MACE-MPA-0+D3(BJ) (machine-learned potential) gives ZnS (space group P6$_3$/mmc, no. 194) a conventional cell volume of 64.00 Å³ and a number of atoms in the cell of 4.

CHGNet 0.3.0+D3(BJ) (machine-learned potential) predicts that Ga$_3$AlTeSe$_3$ (space group P3m1, no. 156) has a cell volume V of 400.4 Å³ and a number of formula units Z of 2.

PBE gives U2CrMn3 (space group Ama2) a conventional cell volume (Z = 4) of 347.8 Å³ and a volume per atom of 14.49 Å³.

PBE predicts that LiClO$_4$ (space group F$\bar{4}$3m, no. 216) has a volume of the conventional unit cell (Z = 4) of 486.0 Å³.

PBEsol gives CdPbAs$_2$ (space group P$\bar{4}$m2, no. 115) a unit cell volume (4 atoms) of 118.1 Å³ and a volume per atom of 29.54 Å³.

r²SCAN predicts that SrPdSb (space group P6$_3$/mmc, no. 194) has a volume of the conventional unit cell (Z = 2) of 164.8 Å³.

MACE-MPA-0 (machine-learned potential) gives Sc$_6$Al$_2$O (space group Fm$\bar{3}$m, no. 225) a unit-cell volume (36 atoms) of 694.5 Å³.

r2SCAN+SOC predicts that BaAsF (space group Cmcm) has a unit cell volume of 288.1 Å³, a number of atoms in the cell of 12 and a volume per atom of 24.01 Å³.

PET-OMat-S (machine-learned potential) predicts that GaAl$_3$N$_3$Sb (space group Amm2, no. 38) has a conventional cell volume (Z = 2) of 230.8 Å³ and a volume per atom of 14.43 Å³.

r2SCAN+U+rVV10 gives MnRhO$_2$(SeO$_3$) (space group P1, no. 1) a volume of the unit cell (Z = 10) of 931.2 Å³.

r2SCAN+rVV10 predicts that LiPbI$_3$ (space group P2$_1$/m, no. 11) has a cell volume of 386.1 Å³ and a number of atoms in the cell of 10.

PET-OMAD-S+D3(BJ) (machine-learned potential) predicts that ZnBr2 (space group P42/nmc) has a unit-cell volume (Z = 2) of 158.4 Å³ and a volume per atom of 26.40 Å³.

PBEsol predicts that Ca$_2$V$_3$O$_5$ (space group P4$_2$, no. 77) has a unit-cell volume (Z = 2) of 214.6 Å³ and a volume per atom of 10.73 Å³.

GFN1-xTB (tight binding) gives SnSi$_4$C$_5$ (space group R3m, no. 160) a unit-cell volume (hexagonal axes) of 349.7 Å³, a number of formula units Z of 3 and a volume per atom of 11.66 Å³.

r²SCAN predicts that ordered Zr$_{1.5}$Ti$_{0.5}$Rh (space group P4mm, no. 99) has a unit cell volume (6 atoms) of 109.6 Å³.

HSE06 predicts that KBaP (space group F$\bar{4}$3m, no. 216) has a unit cell volume of 444.2 Å³ and a number of atoms in the cell of 12.

r²SCAN predicts that NiCo$_2$O$_2$(BO$_3$) (space group P2/m, no. 10) has a cell volume V (Z = 2) of 161.5 Å³.

PBEsol gives RbKZnTe (space group F$\bar{4}$3m, no. 216) a cell volume (Z = 4) of 562.8 Å³.

r²SCAN predicts that RhAuIn$_2$ (space group P2$_1$, no. 4) has a volume of the unit cell of 147.0 Å³ and a number of formula units Z of 2.

r2SCAN+rVV10 predicts that RbHSe (space group R3m, no. 160) has a unit cell volume (hexagonal axes, 9 atoms) of 253.4 Å³.

PET-MAD-S 1.6 (machine-learned potential) predicts that CaAu$_4$P$_2$ (space group R$\bar{3}$m, no. 166) has a unit cell volume (hexagonal axes, Z = 3) of 400.4 Å³.

PBEsol predicts that Li$_2$Au$_2$SnPbO$_4$ (space group C2, no. 5) has a unit cell volume (20 atoms) of 307.5 Å³ and a volume per atom of 15.38 Å³.

r²SCAN predicts that Ti$_4$As$_3$ (space group I$\bar{4}$3d, no. 220) has a cell volume V of 450.0 Å³ and a number of formula units Z of 4.

r²SCAN predicts that NbPd$_3$Zn$_2$ (space group P4/mmm, no. 123) has a cell volume (6 atoms) of 87.77 Å³.

r²SCAN predicts that Co$_5$NiPt$_6$ (space group Immm, no. 71) has a unit cell volume (Z = 2) of 320.6 Å³.

r²SCAN gives V$_8$Rh (space group I4/mmm, no. 139) a unit cell volume (Z = 2) of 237.6 Å³ and a volume per atom of 13.20 Å³.

r²SCAN predicts that InB$_4$N$_5$ (space group I$\bar{4}$, no. 82) has a cell volume V of 147.3 Å³ and a number of atoms in the cell of 20.

PET-MAD-S 1.6 (machine-learned potential) predicts that Sc$_4$CS$_3$ (space group Cmmm, no. 65) has a volume of the conventional unit cell (Z = 2) of 264.9 Å³ and a volume per atom of 16.56 Å³.

PBEsol predicts that SnPbSi$_2$CGe$_3$ (space group Cm, no. 8) has a conventional cell volume of 350.4 Å³ and a number of atoms in the cell of 16.

PBEsol gives Ga$_5$N$_4$Sb (space group Imm2, no. 44) a cell volume V of 275.8 Å³, a number of formula units Z of 2 and a volume per atom of 13.79 Å³.

rev-vdW-DF2 gives Hg$_3$TeI$_2$ (space group P1, no. 1) a unit-cell volume (Z = 1) of 215.2 Å³.

EAM (force field) predicts that Co$_2$Ni$_2$Ag (space group R$\bar{3}$m, no. 166) has a cell volume V (hexagonal axes, 15 atoms) of 186.1 Å³.